BaSi6 (space group No. 229) by r2SCAN meta-GGA => states at the Fermi level 0.28 per eV per atom
Mg2In2Se5 (space group No. 164), Mg 2p3/2 by HSE06 hybrid DFT => binding energy from the valence band top 49.31 eV